First-principles data

When Ba3Pd4Tl7 (space group C2/m, monoclinic) is calculated with r²SCAN, the net magnetic moment is 0.00 μB/formula unit.
When La5Si3O13 (space group P63/m) is calculated with r²SCAN, the net magnetic moment is 0.00 μB/formula unit.
We ran r²SCAN on Mn2PI (space group R-3m, rhombohedral) (remark: not the ground state) and found that its net magnetic moment is 6.22 μB/formula unit.
We ran r²SCAN on Fe3Sn (space group Pm-3m, cubic) and found that its net magnetic moment is 7.93 μB/formula unit.
When Mg3Pd2AgIn3 (space group P-62m, hexagonal) is calculated with GGA-PBE, the net magnetic moment is 0.00 μB/formula unit.
We ran r²SCAN+rVV10 on Hf2PS2 (space group P63/mmc, hexagonal) and found that its net magnetic moment is 0.00 μB/formula unit.
We ran r²SCAN on Mn3Rh13 (space group Amm2, orthorhombic) and found that its net magnetic moment is 0.00 μB/formula unit.
When FeSn2 (space group Fmmm) is calculated with HSE, the net magnetic moment is 0.00 μB/formula unit.